Formula; Space group; Method; Result
ScGaHfO5; C2/m; r2SCAN; volume of the conventional unit cell (Z = 4) 448.0 Å³
PtAlPb; F-43m; OFR2; "unit-cell volume (12 atoms) 251.0 Å³; volume per atom 20.92 Å³"
Al2 Ta1 Ti1; P4/mmm; OFR2; conventional cell volume (Z = 1) 64.00 Å³
Cd1 Hg1 Mg1 Te3; C2221; SG4; "volume of the conventional unit cell 815.8 Å³; number of atoms in the cell 24"
Ba5 Ca2; I4/mmm; r2SCAN; "volume of the conventional unit cell 831.2 Å³; number of atoms in the cell 14; volume per atom 59.37 Å³"
Br5 Li1 W1; C2/m; r2SCAN+rVV10; "unit cell volume 724.9 Å³; number of formula units Z 4"
C14H10; P21; r2SCAN+D3(BJ); unit cell volume (48 atoms) 453.0 Å³
Zn2Sn2AsP2Sb; P1; PBEsol; "unit cell volume 199.6 Å³; number of atoms in the cell 8"